First-principles data

Calculations on HfCr2 (Fd-3m) with r2SCAN yield a magnetic moment per formula unit of 0.00 μB.

With r²SCAN+rVV10, we obtain for YWN<sub>2</sub> (P-1, No. 2) a total magnetic moment of 0.00 μB/formula unit.

With r²SCAN+rVV10, we obtain for CrTeBr (I4<sub>1</sub>md, No. 109) a magnetic moment of 3.0 μB per formula unit.

With r²SCAN+rVV10, we obtain for Au<sub>3</sub>NbSe<sub>4</sub> (P-43m, No. 215) a magnetic moment of 0.00 μB per formula unit.

Calculations on Ca<sub>3</sub>LaSb<sub>3</sub> (R-3, No. 148) with r²SCAN+rVV10 yield a net moment of 0.00 μB/formula unit.

Calculations on MgTcGaAl3 (P6322) with r2SCAN yield a net magnetic moment of 0.00 μB per formula unit.

Calculations on MgAl<sub>2</sub>Si<sub>2</sub> (P-3m1, No. 164) with r2SCAN yield a net moment per formula unit of 0.00 μB.

With r2SCAN, we obtain for Ta<sub>3</sub>VS<sub>6</sub> (P6<sub>3</sub>22, No. 182) a net moment of 0.00 μB/formula unit.

With HSE06+D3, we obtain for WS2 (R3m) a magnetic moment of 0.00 μB/formula unit.

With HSE06, we obtain for Cd<sub>3</sub>Y<sub>4</sub>Fe<sub>2</sub> (P2/m, No. 10) (remark: doubtful: it relaxed to a cell whose proportions differ from the given one's by over 8%; another spin order may be lower) a net magnetic moment of 4.01 μB/formula unit.

Calculations on alpha-quartz SiO<sub>2</sub> with r2SCAN yield a net moment per formula unit of 0.00 μB.

With r2SCAN, we obtain for ScCoAl (Amm2, No. 38) (remark: the magnetic order is undecided) a total magnetic moment of 0.98 μB per formula unit.

With r2SCAN, we obtain for MgMnSnSe<sub>4</sub> (Imma, No. 74) a magnetic moment of 0.00 μB per formula unit.

Calculations on K<sub>2</sub>Na<sub>2</sub>PtH<sub>6</sub> (R-3m, No. 166) with r2SCAN yield a magnetic moment per formula unit of 0.00 μB.

With HSE06, we obtain for CuHgInTe<sub>3</sub> (I-42d, No. 122) a net magnetic moment of 0.00 μB/formula unit.

Calculations on YIr2BeB (Fdd2) with PBE yield a net magnetic moment of 0.00 μB per formula unit.

Calculations on NaCu<sub>3</sub>TiSe<sub>4</sub> (P-43m, No. 215) with HSE06 yield a total magnetic moment of 0.00 μB per formula unit.

With PBEsol+SOC, we obtain for DyAgTe2 (P-421m) (remark: other calculations of this phase find no net moment) a net magnetic moment of 4.77 μB per formula unit.

With HSE06, we obtain for orthorhombic SrSnO<sub>3</sub> (Pnma, No. 62) a magnetic moment of 0.00 μB/formula unit.

Calculations on LaHg<sub>2</sub> (P6/mmm, No. 191) with vdW-DF-cx yield a net magnetisation of 0.00 μB per formula unit.

With r2SCAN, we obtain for Ta2MnC (P63/mmc) (remark: the magnetic order is undecided) a net magnetisation of 3.58 μB per formula unit.

With r2SCAN, we obtain for VWMnB<sub>4</sub> (Imm2, No. 44) a net magnetic moment of 0.00 μB/formula unit.

Calculations on Na<sub>2</sub>Nb<sub>2</sub>Si<sub>3</sub>O<sub>12</sub> (C2/c, No. 15) with r2SCAN yield a net magnetisation of 0.00 μB per formula unit.

With PBEsol, we obtain for BaSrTiMnO<sub>6</sub> (Pmmm, No. 47) (remark: another spin order may be lower) a magnetic moment of 3.0 μB per formula unit.

With r2SCAN, we obtain for Ga<sub>3</sub>AlO<sub>6</sub> (R-3, No. 148) a magnetic moment per formula unit of 0.00 μB.

Calculations on ScIr<sub>3</sub>C (Pm-3m, No. 221) with r2SCAN yield a total spin moment of 0.00 μB per formula unit.

Calculations on Ir<sub>2</sub>O<sub>5</sub> (C2/c, No. 15) with r2SCAN yield a total magnetic moment per formula unit of 0.00 μB.

With r²SCAN+rVV10, we obtain for Fr<sub>2</sub>NaYbAt<sub>6</sub> (Fm-3m, No. 225) a total magnetic moment of 0.86 μB/formula unit.

With r2SCAN, we obtain for Rb<sub>2</sub>AuSn (I-4c2, No. 120) a net magnetisation of 0.00 μB per formula unit.

With rev-vdW-DF2, we obtain for Ca2Pt3Ga (R-3m) a net magnetic moment of 0.00 μB per formula unit.

Calculations on PbP<sub>2</sub>O<sub>6</sub> (P-1, No. 2) with r²SCAN+rVV10 yield a total magnetic moment of 0.00 μB/formula unit.

With r²SCANh, we obtain for RuCd<sub>2</sub>H<sub>6</sub> (Fm-3m, No. 225) a magnetic moment of 0.00 μB per formula unit.